DFT results

Task: estimate the GGA-PBEsol result for AlNSiTi (P63mc).
Answer: conventional cell volume (Z = 2) 95.37 Å³ and volume per atom 11.92 Å³

Task: estimate the r²SCAN result for AlNi5 (Cmmm).
Answer: cell volume V (12 atoms) 129.7 Å³

Task: estimate the GGA-PBEsol result for rock-salt SiC (Fm-3m).
Answer: unit-cell volume (Z = 4) 65.53 Å³

Task: estimate the SevenNet-l3i5 (machine-learned potential) result for Sr2AgAuO4 (C2/m).
Answer: conventional cell volume (16 atoms) 261.1 Å³ and volume per atom 16.32 Å³

Task: estimate the GGA-PBE result for NaNbS3 (R3m).
Answer: unit cell volume (hexagonal axes) 353.8 Å³, number of atoms in the cell 15 and volume per atom 23.59 Å³

Task: estimate the GGA-PBE result for O8Si2TiZr (I-4).
Answer: volume of the conventional unit cell (24 atoms) 230.5 Å³

Q: What does HSE give for AlNbRhRu (I-4m2)?
A: The conventional cell volume is 116.3 Å³ and the number of formula units Z is 2.

Task: estimate the GGA-PBE result for AlN2W (P3m1).
Answer: volume of the unit cell (4 atoms) 45.16 Å³

Task: estimate the r²SCAN result for GeRhZr (Pnma).
Answer: unit cell volume (12 atoms) 200.5 Å³

Task: estimate the HSE06+D3 result for UAs2 (uranium diarsenide) (P4/nmm).
Answer: conventional cell volume (Z = 2) 124.9 Å³ and volume per atom 20.81 Å³

Task: estimate the PBEsol+D3 result for AlGaIn2N4 (Pm).
Answer: unit cell volume 103.8 Å³ and number of formula units Z 1

Task: estimate the r²SCAN result for YMg3Ni8 (R3m).
Answer: unit cell volume (hexagonal axes) 482.4 Å³ and number of atoms in the cell 36

Task: estimate the HSE result for Ag2PdY3 (P4/mmm).
Answer: unit-cell volume (6 atoms) 140.1 Å³

Q: What does SevenNet-0 (machine-learned potential) give for Ruddlesden-Popper barium orthoplumbate?
A: The unit cell volume (14 atoms) is 259.6 Å³.

Q: What does PET-OMAD-S (machine-learned potential) give for CGe2Si (R3m)?
A: The cell volume V (hexagonal axes) is 381.2 Å³ and the number of formula units Z is 6.

Task: estimate the r²SCAN result for Ag4Se3Tl (P4/mmm).
Answer: cell volume (8 atoms) 189.5 Å³

Task: estimate the LDA result for CoPb (Pm-3m).
Answer: cell volume 33.11 Å³ and number of formula units Z 1

Task: estimate the r2SCAN+D3(BJ) result for CdSbI (P21/m).
Answer: unit cell volume (Z = 2) 231.1 Å³

Q: What does GGA-PBEsol give for Ac4Ag4O4SeS3 (I4mm)?
A: The cell volume is 623.2 Å³, the number of atoms in the cell is 32 and the volume per atom is 19.47 Å³.

Q: What does r²SCAN give for BaO6ReSr2 (I4/m)?
A: The unit-cell volume is 314.7 Å³ and the number of atoms in the cell is 20.

Task: estimate the HSE result for As4K6Mg3S12 (P-43m).
Answer: cell volume V (Z = 1) 890.2 Å³

Q: What does r²SCAN give for Ti3ZnC (Pm-3m)?
A: The conventional cell volume is 71.40 Å³, the number of atoms in the cell is 5 and the volume per atom is 14.28 Å³.

Q: What does GGA-PBEsol give for MgPt7 (Fm-3m)?
A: The unit cell volume is 479.3 Å³ and the number of atoms in the cell is 32.

Task: estimate the SG4 result for Ca2GeSnZn2 (P-6m2).
Answer: unit cell volume 133.5 Å³, number of formula units Z 1 and volume per atom 22.25 Å³